DFT results

With r2SCAN, we obtain for YCo6Ge6 (Immm) a D(EF) of 0.20 per eV per atom. Calculations on Ba4Bi3ScO12 (Im-3m) with r2SCAN yield a D(EF) of 0.20 per eV per atom. With r2SCAN, we obtain for MgPd4Zn2Ge (P4/mmm) a D(EF) of 0.36 per eV per atom. With r²SCAN+U, we obtain for Cr2MoF8 (C2/m) a D(EF) of 0.095 per eV per atom. Calculations on VCrP (Ima2) with r2SCAN yield a D(EF) of 0.56 per eV per atom. With r2SCAN, we obtain for Zr2AgN (Cmcm) a D(EF) of 0.36 per eV per atom. Calculations on LiCrAsO (Pmma) with r2SCAN yield a D(EF) of 0.10 per eV per atom. Calculations on Sc2ZrCo (Cmcm) with r2SCAN yield a D(EF) of 0.81 per eV per atom.